{"compound": "TlPdTeO6", "space_group": "P-31c", "method": "r²SCAN", "unscreened free-carrier plasma energy ħω_p [eV]": 2.07, "lowest principal unscreened plasma frequency [eV]": 1.98, "lowest plasmon excitation energy [eV]": 20.46, "total solar absorptance of an opaque surface [%]": 74, "visible light transmission (VLT) through a 10 nm film [%]": 72, "spectral extent of optical hyperbolicity [eV]": 0.00}
{"compound": "SnSr", "space_group": "Cmcm, #63", "method": "r²SCAN", "unscreened free-carrier plasma energy ħω_p [eV]": 2.53, "lowest principal unscreened plasma frequency [eV]": 1.72, "lowest plasmon excitation energy [eV]": 11.27, "total solar absorptance of an opaque surface [%]": 60, "visible light transmission (VLT) through a 10 nm film [%]": 26, "spectral extent of optical hyperbolicity [eV]": 0.00}
{"compound": "BaIr3Sn2", "space_group": "P6/mmm, #191", "method": "r²SCAN", "unscreened free-carrier plasma energy ħω_p [eV]": 4.75, "lowest principal unscreened plasma frequency [eV]": 2.81, "lowest plasmon excitation energy [eV]": 12.07, "plasmonic quality factor −ε_1/ε_2 at 633 nm": 0.17, "total solar absorptance of an opaque surface [%]": 38, "visible light transmission (VLT) through a 10 nm film [%]": 34}
{"compound": "IrPtB", "space_group": "P21/m", "method": "r²SCAN", "unscreened free-carrier plasma energy ħω_p [eV]": 7.05, "lowest principal unscreened plasma frequency [eV]": 6.33, "plasmonic quality factor −ε_1/ε_2 at 633 nm": 0.55, "total solar absorptance of an opaque surface [%]": 32, "visible light transmission (VLT) through a 10 nm film [%]": 28, "spectral extent of optical hyperbolicity [eV]": 0.00}
{"compound": "Co4Sc3Ta", "space_group": "Pmmm, #47", "method": "r²SCAN", "unscreened free-carrier plasma energy ħω_p [eV]": 3.65, "lowest principal unscreened plasma frequency [eV]": 2.83, "lowest plasmon excitation energy [eV]": 14.80, "total solar absorptance of an opaque surface [%]": 50, "visible light transmission (VLT) through a 10 nm film [%]": 21, "spectral extent of optical hyperbolicity [eV]": 0.00}
{"compound": "Ag3Zn", "space_group": "C2/m, #12", "method": "r²SCAN", "unscreened free-carrier plasma energy ħω_p [eV]": 8.59, "lowest principal unscreened plasma frequency [eV]": 8.52, "plasmonic quality factor −ε_1/ε_2 at 633 nm": 5.2, "total solar absorptance of an opaque surface [%]": 13, "visible light transmission (VLT) through a 10 nm film [%]": 50, "spectral extent of optical hyperbolicity [eV]": 0.00}
{"compound": "Mo2NbTaW4", "space_group": "P-4m2, #115", "method": "r²SCAN", "unscreened free-carrier plasma energy ħω_p [eV]": 6.84, "lowest plasmon excitation energy [eV]": 10.66, "plasmonic quality factor −ε_1/ε_2 at 633 nm": 0.18, "total solar absorptance of an opaque surface [%]": 36, "visible light transmission (VLT) through a 10 nm film [%]": 20, "spectral extent of optical hyperbolicity [eV]": 0.00}
{"compound": "Cu3S2Sb", "space_group": "C2/m, #12", "method": "r²SCAN", "unscreened free-carrier plasma energy ħω_p [eV]": 3.27, "lowest principal unscreened plasma frequency [eV]": 2.07, "lowest plasmon excitation energy [eV]": 17.53, "total solar absorptance of an opaque surface [%]": 53, "visible light transmission (VLT) through a 10 nm film [%]": 42, "spectral extent of optical hyperbolicity [eV]": 0.00}
{"compound": "B2Ni2Sm", "space_group": "C2/c, #15", "method": "r²SCAN", "unscreened free-carrier plasma energy ħω_p [eV]": 3.37, "lowest principal unscreened plasma frequency [eV]": 2.70, "lowest plasmon excitation energy [eV]": 16.20, "total solar absorptance of an opaque surface [%]": 45, "visible light transmission (VLT) through a 10 nm film [%]": 28, "spectral extent of optical hyperbolicity [eV]": 0.00}
{"compound": "BaCu5P3", "space_group": "Cmcm", "method": "r²SCAN", "unscreened free-carrier plasma energy ħω_p [eV]": 3.38, "lowest principal unscreened plasma frequency [eV]": 2.17, "lowest plasmon excitation energy [eV]": 13.94, "total solar absorptance of an opaque surface [%]": 54, "visible light transmission (VLT) through a 10 nm film [%]": 37, "spectral extent of optical hyperbolicity [eV]": 0.00}
{"compound": "Ni2O5Tl2", "space_group": "P4/mmm, #123", "method": "r²SCAN+U", "unscreened free-carrier plasma energy ħω_p [eV]": 3.69, "lowest principal unscreened plasma frequency [eV]": 0.97, "total solar absorptance of an opaque surface [%]": 64, "visible light transmission (VLT) through a 10 nm film [%]": 69, "spectral extent of optical hyperbolicity [eV]": 0.76, "interband ε_2 averaged over 800–2500 nm": 3.7}
{"compound": "TiTaCuAu", "space_group": "P4mm", "method": "r²SCAN", "unscreened free-carrier plasma energy ħω_p [eV]": 3.36, "lowest principal unscreened plasma frequency [eV]": 1.73, "lowest plasmon excitation energy [eV]": 15.11, "total solar absorptance of an opaque surface [%]": 45, "visible light transmission (VLT) through a 10 nm film [%]": 14, "spectral extent of optical hyperbolicity [eV]": 0.00}
{"compound": "La3Rh8Sr", "space_group": "R3m, #160", "method": "r²SCAN", "unscreened free-carrier plasma energy ħω_p [eV]": 3.72, "lowest principal unscreened plasma frequency [eV]": 3.55, "lowest plasmon excitation energy [eV]": 9.91, "plasmonic quality factor −ε_1/ε_2 at 633 nm": 0.47, "total solar absorptance of an opaque surface [%]": 37, "visible light transmission (VLT) through a 10 nm film [%]": 25}
{"compound": "Mg4Rh5Ta", "space_group": "P4/mmm, #123", "method": "r²SCAN", "unscreened free-carrier plasma energy ħω_p [eV]": 4.00, "lowest principal unscreened plasma frequency [eV]": 3.47, "lowest plasmon excitation energy [eV]": 15.08, "plasmonic quality factor −ε_1/ε_2 at 633 nm": 0.22, "total solar absorptance of an opaque surface [%]": 39, "visible light transmission (VLT) through a 10 nm film [%]": 29}
{"compound": "Ag7Ba2Zn", "space_group": "P-4m2, #115", "method": "r²SCAN", "unscreened free-carrier plasma energy ħω_p [eV]": 3.94, "lowest principal unscreened plasma frequency [eV]": 2.91, "lowest plasmon excitation energy [eV]": 7.38, "plasmonic quality factor −ε_1/ε_2 at 633 nm": 0.73, "total solar absorptance of an opaque surface [%]": 31, "visible light transmission (VLT) through a 10 nm film [%]": 33}
{"compound": "AgTe3", "space_group": "Im-3m", "method": "r²SCAN+rVV10", "unscreened free-carrier plasma energy ħω_p [eV]": 6.81, "lowest plasmon excitation energy [eV]": 2.89, "extent of the optically clear region above the plasmon energy [eV]": 0.00, "plasmonic quality factor −ε_1/ε_2 at 633 nm": 3.8, "total solar absorptance of an opaque surface [%]": 18, "visible light transmission (VLT) through a 10 nm film [%]": 54}
{"compound": "CuAmOS", "space_group": "P4/nmm", "method": "r²SCAN", "unscreened free-carrier plasma energy ħω_p [eV]": 0.87, "lowest principal unscreened plasma frequency [eV]": 0.66, "lowest plasmon excitation energy [eV]": 16.08, "total solar absorptance of an opaque surface [%]": 77, "visible light transmission (VLT) through a 10 nm film [%]": 77, "spectral extent of optical hyperbolicity [eV]": 0.00}
{"compound": "Al5CaY4", "space_group": "P4/mmm, #123", "method": "r²SCAN", "unscreened free-carrier plasma energy ħω_p [eV]": 3.48, "lowest principal unscreened plasma frequency [eV]": 2.69, "lowest plasmon excitation energy [eV]": 13.39, "plasmonic quality factor −ε_1/ε_2 at 633 nm": 0.04, "total solar absorptance of an opaque surface [%]": 42, "visible light transmission (VLT) through a 10 nm film [%]": 16}
{"compound": "B6Co21Zr2", "space_group": "Fm-3m, #225", "method": "r²SCAN", "unscreened free-carrier plasma energy ħω_p [eV]": 2.76, "total solar absorptance of an opaque surface [%]": 41, "visible light transmission (VLT) through a 10 nm film [%]": 18, "interband ε_2 averaged over 800–2500 nm": 42}
{"compound": "Pt3B", "space_group": "Imm2", "method": "r²SCAN", "unscreened free-carrier plasma energy ħω_p [eV]": 6.17, "lowest principal unscreened plasma frequency [eV]": 5.76, "lowest plasmon excitation energy [eV]": 22.28, "plasmonic quality factor −ε_1/ε_2 at 633 nm": 0.48, "total solar absorptance of an opaque surface [%]": 34, "visible light transmission (VLT) through a 10 nm film [%]": 28}
{"compound": "NbRu3V2", "space_group": "P4/mmm, #123", "method": "r²SCAN", "unscreened free-carrier plasma energy ħω_p [eV]": 4.35, "lowest principal unscreened plasma frequency [eV]": 2.32, "lowest plasmon excitation energy [eV]": 10.63, "total solar absorptance of an opaque surface [%]": 36, "visible light transmission (VLT) through a 10 nm film [%]": 9, "spectral extent of optical hyperbolicity [eV]": 0.00}
{"compound": "Mg8Cu2Au", "space_group": "C2/m", "method": "r²SCAN", "unscreened free-carrier plasma energy ħω_p [eV]": 6.49, "lowest principal unscreened plasma frequency [eV]": 5.81, "lowest plasmon excitation energy [eV]": 10.75, "plasmonic quality factor −ε_1/ε_2 at 633 nm": 1.6, "total solar absorptance of an opaque surface [%]": 19, "visible light transmission (VLT) through a 10 nm film [%]": 23}
{"compound": "AsSbSc4Se2", "space_group": "P2/m, #10", "method": "r²SCAN", "unscreened free-carrier plasma energy ħω_p [eV]": 4.06, "lowest principal unscreened plasma frequency [eV]": 3.71, "lowest plasmon excitation energy [eV]": 17.50, "total solar absorptance of an opaque surface [%]": 59, "visible light transmission (VLT) through a 10 nm film [%]": 46, "spectral extent of optical hyperbolicity [eV]": 0.00}
{"compound": "Ta2Mn3Ge", "space_group": "P63/mmc", "method": "r²SCAN", "unscreened free-carrier plasma energy ħω_p [eV]": 2.52, "lowest plasmon excitation energy [eV]": 20.71, "total solar absorptance of an opaque surface [%]": 40, "visible light transmission (VLT) through a 10 nm film [%]": 19, "spectral extent of optical hyperbolicity [eV]": 0.00, "interband ε_2 averaged over 800–2500 nm": 52}
{"compound": "YPd12Bi3", "space_group": "P4/mmm", "method": "r²SCAN", "unscreened free-carrier plasma energy ħω_p [eV]": 2.94, "lowest principal unscreened plasma frequency [eV]": 1.61, "plasmonic quality factor −ε_1/ε_2 at 633 nm": 0.05, "total solar absorptance of an opaque surface [%]": 40, "visible light transmission (VLT) through a 10 nm film [%]": 16, "spectral extent of optical hyperbolicity [eV]": 0.00}
{"compound": "AuTe2Zn", "space_group": "I-42d, #122", "method": "r²SCAN+rVV10", "unscreened free-carrier plasma energy ħω_p [eV]": 3.58, "lowest principal unscreened plasma frequency [eV]": 3.49, "lowest plasmon excitation energy [eV]": 1.87, "extent of the optically clear region above the plasmon energy [eV]": 0.00, "total solar absorptance of an opaque surface [%]": 57, "visible light transmission (VLT) through a 10 nm film [%]": 84}
{"compound": "Hf3In2Zn", "space_group": "P4/mmm, #123", "method": "r²SCAN", "unscreened free-carrier plasma energy ħω_p [eV]": 4.00, "lowest principal unscreened plasma frequency [eV]": 2.20, "lowest plasmon excitation energy [eV]": 14.06, "total solar absorptance of an opaque surface [%]": 45, "visible light transmission (VLT) through a 10 nm film [%]": 29, "spectral extent of optical hyperbolicity [eV]": 0.00}
{"compound": "YPd2", "space_group": "P6/mmm", "method": "r²SCAN", "unscreened free-carrier plasma energy ħω_p [eV]": 4.87, "lowest principal unscreened plasma frequency [eV]": 4.16, "lowest plasmon excitation energy [eV]": 9.04, "total solar absorptance of an opaque surface [%]": 46, "visible light transmission (VLT) through a 10 nm film [%]": 19, "spectral extent of optical hyperbolicity [eV]": 0.00}
{"compound": "TaNiP2", "space_group": "Pnma", "method": "r²SCAN", "unscreened free-carrier plasma energy ħω_p [eV]": 2.86, "lowest principal unscreened plasma frequency [eV]": 2.37, "lowest plasmon excitation energy [eV]": 22.11, "total solar absorptance of an opaque surface [%]": 47, "visible light transmission (VLT) through a 10 nm film [%]": 26, "spectral extent of optical hyperbolicity [eV]": 0.00}
{"compound": "IrPt2Rh", "space_group": "Pmm2, #25", "method": "r²SCAN", "unscreened free-carrier plasma energy ħω_p [eV]": 6.80, "lowest principal unscreened plasma frequency [eV]": 6.04, "plasmonic quality factor −ε_1/ε_2 at 633 nm": 1.1, "total solar absorptance of an opaque surface [%]": 18, "visible light transmission (VLT) through a 10 nm film [%]": 12, "spectral extent of optical hyperbolicity [eV]": 0.00}
{"compound": "Au6Ga2Sn", "space_group": "C2/m", "method": "r²SCAN", "unscreened free-carrier plasma energy ħω_p [eV]": 6.83, "lowest principal unscreened plasma frequency [eV]": 5.42, "lowest plasmon excitation energy [eV]": 10.29, "plasmonic quality factor −ε_1/ε_2 at 633 nm": 1.0, "total solar absorptance of an opaque surface [%]": 23, "visible light transmission (VLT) through a 10 nm film [%]": 25}
{"compound": "AlMg5Zn6", "space_group": "Immm, #71", "method": "r²SCAN", "unscreened free-carrier plasma energy ħω_p [eV]": 8.03, "lowest principal unscreened plasma frequency [eV]": 7.91, "lowest plasmon excitation energy [eV]": 12.24, "plasmonic quality factor −ε_1/ε_2 at 633 nm": 1.7, "total solar absorptance of an opaque surface [%]": 13, "visible light transmission (VLT) through a 10 nm film [%]": 16}